Rb2HfBr5F in I4mm; r2SCAN+rVV10; hole mass (in the ab plane) 1.7 m_e; hole mass (along c) 0.90 m_e
Pt-Au compound PtAu$_{2}$ in P$\bar{3}$m1; DFT (r2SCAN) (remark: metallic, and in good metals electrons carry most of the heat); electronic thermal conductivity by Wiedemann Franz at 300 K 190 W/(m K); bulk over shear modulus 5.25; longitudinal sound speed 3.50 km/s; transverse sound speed 1.37 km/s; mean sound speed 1.55 km/s; Debye temperature 180 K; minimum lattice thermal conductivity 0.53 W/(m K)
Cu$_{3}$VSe$_{4}$ (copper vanadium selenide) in P$\bar{4}$3m, (111) slab, terminated by V over 3 Se, from the bulk band edges; hybrid DFT (HSE06); surface electron affinity 2.74 eV
La1 O4 Y1 in Cm, calculated at 600 K; DFT (r2SCAN); frequency below which heat is carried in 100 nm grains (50%) 90 cm-1; frequency below which heat is carried in 100 nm grains (90%) 203 cm-1
Y$_{2}$MnCrO$_{6}$ (yttrium manganese chromium oxide) in P2$_{1}$/c; r2SCAN+U and HSE06; electronic permittivity 4.82; ionic permittivity 11.6; refractive index 2.20; birefringence 0.088; reflectance below the gap 0.140; electronic polarisability 14.9 Å³ per formula unit
Ba-In-Sn compound Ba$_{2}$InSn$_{8}$ in P$\bar{1}$; DFT (r2SCAN); plasma frequency 2.48 eV; rms Fermi velocity 4.63 ×10⁵ m/s; resistivity times mean free path 41.2 ×10⁻¹⁶ Ω m²; lowest plasma frequency 2.09 eV; highest plasma frequency 2.94 eV; resistivity times mean free path along best axis 31.7 ×10⁻¹⁶ Ω m²
rhombohedral LaAlO$_{3}$ in R$\bar{3}$c, Al vacancy neighboring a F atom occupying an O lattice site (VAl–FO); PBE0 (remark: the host may rearrange around F_O–v_Al(+1); a level of F_O–v_Al may be missing); binding energy (positive if they attract) (F_O(+1) + v_Al(0) → F_O–v_Al(+1)) 0.99 eV
Ba1 O6 Sr2 Te1 in P2$_{1}$/c; DFT (r2SCAN); calculated band gap 3.90 eV; vs experimental value: Ba1 O6 Sr2 Te1 (phase not stated): optical gap 5.11 eV (powder, doped with Dy3+, x = 0.04, diffuse reflectance Tauc plot)